Formula, Space group, System, Functional, Electronic heat capacity coefficient γ [mJ/(mol K²)]
YVGe, P4/nmm, "(100) surface, 9.6 Å film", PBEsol+DMFT, 15.213